Simulation summary

CsNbCl6 (P-31c) was studied in DFT (PBE), where its magnetic moment per formula unit equals 0.00 μB. PuHgH2Cl8 (P-1) was studied in r2SCAN+rVV10, where its total magnetic moment per formula unit equals 4.00 μB. Within DFT (r2SCAN), Nb3N4 (P-3) is found to have a total spin moment of 0.00 μB per formula unit. Ag3PO4 (Pmn2_1) was studied in r2SCAN+rVV10, where its net magnetisation equals 0.00 μB per formula unit.